## I4/mmm Bi2O2Se(112) on P63/mmc MoSe2(0001)
r2SCAN+rVV10 with HSE06 band edges results
valence band offset Ev(Bi2O2Se) − Ev(MoSe2): 0.0185 eV

## R-3m KPrTe2(10-14) on F-43m DyNiSb(110)
r2SCAN+rVV10 with HSE06 band edges results
remark: 4f levels left out
valence band offset Ev(KPrTe2) − Ev(DyNiSb): -1.28 eV
conduction band offset Ec(KPrTe2) − Ec(DyNiSb): -0.113 eV

## orthorhombic SrZrO3(010) on top of orthorhombic BaTiO3(100)
r2SCAN+rVV10 with HSE06 band edges results
valence band offset Ev(SrZrO3) − Ev(BaTiO3): -0.409 eV
conduction band offset Ec(SrZrO3) − Ec(BaTiO3): 1.38 eV

## LaOCl(001) on top of GaGeTe(0001)
r2SCAN+rVV10 with HSE06 band edges results
valence band offset Ev(LaOCl) − Ev(GaGeTe): -3.34 eV
conduction band offset Ec(LaOCl) − Ec(GaGeTe): 1.46 eV

## Pmc21 InGaN2(100) [wurtzite (11-20)] on P4/nmm LaSF(001)
r2SCAN+rVV10 with HSE06 band edges results
valence band offset Ev(InGaN2) − Ev(LaSF): 0.40 eV
conduction band offset Ec(InGaN2) − Ec(LaSF): -0.36 eV

## PbSe(100) on top of Bi2GeTe4(0001), fit 2
r2SCAN+rVV10 with HSE06 band edges results
valence band offset Ev(PbSe) − Ev(Bi2GeTe4): 0.501 eV
conduction band offset Ec(PbSe) − Ec(Bi2GeTe4): 0.469 eV

## OsAs2(101) on top of Te2SO7(010)
r2SCAN+rVV10 with HSE06 band edges results
valence band offset Ev(OsAs2) − Ev(Te2SO7): 3.99 eV
conduction band offset Ec(OsAs2) − Ec(Te2SO7): 0.416 eV

## Pnma CaTiO3(100) on Fd-3m Ca2Nb2O7(110)
r2SCAN+rVV10 with HSE06 band edges results
valence band offset Ev(CaTiO3) − Ev(Ca2Nb2O7): -1.09 eV
conduction band offset Ec(CaTiO3) − Ec(Ca2Nb2O7): -0.0925 eV

## Fm-3m PbSe(100) on Fm-3m CaO(100)
r2SCAN+rVV10 with HSE06 band edges results
valence band offset Ev(PbSe) − Ev(CaO): 1.52 eV
conduction band offset Ec(PbSe) − Ec(CaO): -3.48 eV

## AgInS2(110) on top of CdGeAs2(110)
r2SCAN+rVV10 with HSE06 band edges results
remark: not checked against measurements
valence band offset Ev(AgInS2) − Ev(CdGeAs2): -0.91 eV
conduction band offset Ec(AgInS2) − Ec(CdGeAs2): 0.09 eV

## Pm-3m RbCaF3(100) on P-4m2 CdZnTe2(001) [zincblende (100)]
r2SCAN+rVV10 with HSE06 band edges results
valence band offset Ev(RbCaF3) − Ev(CdZnTe2): -4.42 eV
conduction band offset Ec(RbCaF3) − Ec(CdZnTe2): 2.77 eV

## CaTe(100) on top of InSb(100), fit 2
r2SCAN+rVV10 with HSE06 band edges results
valence band offset Ev(CaTe) − Ev(InSb): -1.19 eV
conduction band offset Ec(CaTe) − Ec(InSb): 0.745 eV

## Ia-3 Sc2O3(110) on Ia-3 Lu2O3(110)
r2SCAN+rVV10 with HSE06 band edges results
valence band offset Ev(Sc2O3) − Ev(Lu2O3): 0.0486 eV
conduction band offset Ec(Sc2O3) − Ec(Lu2O3): 0.0181 eV

## Pnma SrCaGe(001) on P-1 HfZrO4(001) [baddeleyite (001)]
r2SCAN+rVV10 with HSE06 band edges results
valence band offset Ev(SrCaGe) − Ev(HfZrO4): 4.56 eV
conduction band offset Ec(SrCaGe) − Ec(HfZrO4): 0.0501 eV

## Cmce Bi2TeO6(110) on P-3m1 Nd2O2S(0001)
r2SCAN+rVV10 with HSE06 band edges results
remark: 4f levels left out
valence band offset Ev(Bi2TeO6) − Ev(Nd2O2S): -1.14 eV
conduction band offset Ec(Bi2TeO6) − Ec(Nd2O2S): -2.07 eV

## CdZnTe2(112) [zincblende (110)] on top of LiB3O5(100)
r2SCAN+rVV10 with HSE06 band edges results
valence band offset Ev(CdZnTe2) − Ev(LiB3O5): 4.37 eV
conduction band offset Ec(CdZnTe2) − Ec(LiB3O5): -2.52 eV